Computed values

## Co<sub>3</sub>Rh<sub>4</sub>Pt (space group P-6m2, #187)
DFT (r2SCAN) results
magnetic moment: 1.22 μB per atom

## PdSn<sub>4</sub>O<sub>10</sub> (space group Pmn2<sub>1</sub>, #31)
DFT (r2SCAN) results
magnetic moment: 0.00 μB per atom

## Cu3Au-type PtNi<sub>3</sub>, (111) in-plane biaxial strain of +1%
TM results
magnetic moment: 0.65 μB per atom
measured: unstrained PtNi3 (Cu3Au type, Pm-3m): saturation moment per atom = 0.415 μB (0 K, ordered state)

## Zr<sub>2</sub>VFe<sub>5</sub>B<sub>2</sub> (space group P4/mbm, #127)
DFT (r2SCAN) results
magnetic moment: 0.00 μB per atom

## NaNiZr2F11 (space group C2/m)
r²SCAN+U results
magnetic moment: 0.00 μB per atom

## Sr2YMnO5 (space group P-421m)
r²SCAN+U results
remark: the magnetic order is undecided
magnetic moment: 0.44 μB per atom

## LaBi<sub>3</sub>Te<sub>6</sub> (space group P2<sub>1</sub>/m, #11)
r²SCAN+rVV10 results
magnetic moment: 0.00 μB per atom

## Ti<sub>4</sub>AsSe<sub>5</sub> (space group C2/m, #12)
DFT (r2SCAN) results
magnetic moment: 0.00 μB per atom

## Rb<sub>2</sub>Ac<sub>2</sub>PaSe<sub>6</sub> (space group C2/m, #12)
r²SCAN+rVV10 results
magnetic moment: 0.09 μB per atom

## ordered Zr<sub>0.5</sub>Ti<sub>1.5</sub>Mn (space group P4/mmm, #123)
DFT (r2SCAN) results
magnetic moment: 0.07 μB per atom

## Li3Pa3Se8 (space group R-3m)
r²SCAN+rVV10 results
magnetic moment: 0.14 μB per atom

## w-BN (space group P63mc)
hybrid DFT (HSE06) results
magnetic moment: 0.00 μB per atom

## CaMg2N2 (space group P-3m1)
DFT (r2SCAN) results
magnetic moment: 0.00 μB per atom

## Ba4AsBr5 (space group Immm, #71)
r²SCAN+rVV10 results
magnetic moment: 0.00 μB per atom

## Li<sub>2</sub>NiMn(PO<sub>4</sub>)<sub>2</sub> (space group P2<sub>1</sub>/m, #11)
r²SCAN+U results
magnetic moment: 0.00 μB per atom

## Y<sub>3</sub>Al (space group P6<sub>3</sub>/mmc, #194)
DFT (r2SCAN) results
remark: the magnetic order is undecided
magnetic moment: 0.34 μB per atom

## Zn<sub>3</sub>CoN (space group P4/mmm, #123), -1% uniaxial strain parallel to [001]
SCAN+rVV10 results
magnetic moment: 0.17 μB per atom

## Y<sub>3</sub>GaSi<sub>3</sub> (space group Cmcm, #63)
DFT (r2SCAN) results
magnetic moment: 0.00 μB per atom

## beta-cobalt pyroarsenate, at 5 GPa
mBJ results
magnetic moment: 0.55 μB per atom

## Hf2ZrVN4 (space group Pmmm), on the lattice of Hf2ZrTiN4
DFT-LDA results
magnetic moment: 0.08 μB per atom

## Mg<sub>14</sub>ZnCoO<sub>16</sub> (space group P4/mmm, #123)
r²SCAN+U results
magnetic moment: 0.00 μB per atom

## Rh2AsO6 (space group Pnnm)
DFT (r2SCAN) results
magnetic moment: 0.11 μB per atom

## Sr8CuGa2 (space group C2/m)
DFT (r2SCAN) results
magnetic moment: 0.00 μB per atom

## BiAl3O6 (space group Pcca, #54)
r²SCAN+rVV10 results
magnetic moment: 0.00 μB per atom